Formula, Symmetry, Method, Result
CoRb4Si2O7, "P-1, #2", r2SCAN+U, volume of the unit cell 261.7 Å³; number of atoms in the cell 14
TiZrSe3S, "Amm2, #38", GGA-PBEsol, unit-cell volume (12 atoms) 276.2 Å³